We ran r²SCAN on a (1 1 0)-oriented AlPt2 surface in Fm-3m and found that its surface energy σ is 1.9 J/m². We ran r2SCAN+rVV10 on RuRb2CsCl6 in R-3m and found that its ΔE_hull is 63 meV/atom, its E_coh is 3.41 eV/atom and its mass density is 2.94 g/cm^3. We ran r²SCAN on Pd2TiLi in Fm-3m and found that its formation energy from the elements is -0.5 eV/atom. We ran r2SCAN+rVV10 with HSE06 band edges on Se_i in guanajuatite (Bi2Se3) (remark: further charges may be stable) and found that its (4+/2+) defect level above the top of the valence band is 0.21 eV, its (4+/2+) defect level below the bottom of the conduction band is 1.32 eV, its (2+/0) defect level above the top of the valence band is 0.66 eV, its (2+/0) defect level below the bottom of the conduction band is 0.87 eV, its (0/2-) defect level above the top of the valence band is 1.26 eV and its (0/2-) defect level below the bottom of the conduction band is 0.27 eV. When B3 MgS is calculated with PET-OMat-S (machine-learned potential), the ΔE relative to P42/mnm is -16.70 meV/atom. We ran r²SCAN on BaP4Te2 in Pnma and found that its fixed-lattice dE_VBM/dT at 300 K is 0.23 meV/K, its VBM ZPR (fixed lattice) is 31 meV and its fixed-lattice ΔE_VBM(300 K) is 84 meV. When TaLaO4 in P2_1/c is calculated with r²SCAN, the mass density is 8.02 g/cm^3, the energy relative to the most stable decomposition products is 48 meV/atom and the E_coh is 7.33 eV/atom. We ran GGA-PBEsol on Li2O in P4_2/mnm and found that its min. optical phonon freq. at Γ (imag. as negative) is 148.8 cm^-1, its direction-averaged lattice contribution to the thermal conductivity at 300 K is 17.71 W/mK, its lattice thermal conductivity perpendicular to the c axis at 300 K is 14.24 W/mK, its lattice thermal conductivity in the c direction at 300 K is 24.67 W/mK and its average κL at 300 K (isotopically pure) is 18.23 W/mK.